We ran r2SCAN+rVV10 on the triclinic Te<sub>3</sub>SeO<sub>8</sub>(001)/orthorhombic ZnSiN<sub>2</sub>(100) interface and found that its separation work is 1.13 J m-2, its shortest interfacial contact distance is 1.67 Å and its interface dipole Δ is -1.27 eV.
We ran r2SCAN+rVV10 on Fm-3m Co2FeGa(110) on P-6m2 WC(10-11), fit 3 and found that its separation work is 4.09 J m-2, its shortest interfacial contact distance is 2.13 Å and its contact potential difference Φ(Co<sub>2</sub>FeGa) − Φ(WC) is 0.507 eV.
When the tetragonal Ba<sub>4</sub>As<sub>2</sub>O(001)/monoclinic ScNbO<sub>4</sub>(110) interface is calculated with r2SCAN+rVV10, the separation work is 1.06 J m-2, the shortest interfacial contact distance is 2.59 Å and the interface dipole Δ is -0.340 eV.
We ran r2SCAN+rVV10 on the orthorhombic PtO<sub>2</sub>(110)/tetragonal MgF<sub>2</sub>(110) interface and found that its separation work is 2.10 J m-2, its shortest interfacial contact distance is 2.01 Å and its interface dipole Δ is 0.29 eV.